First-principles data

- Y5NiSe4 (I4/m), (001) plane strained biaxially by +0.8%: r²SCAN strain normal to the (001) plane -0.264 %
- Sc3CoPt2 (P4/mmm), -1.5% biaxial strain in the (001) plane: GGA-PBEsol strain normal to the (001) plane 2.042 %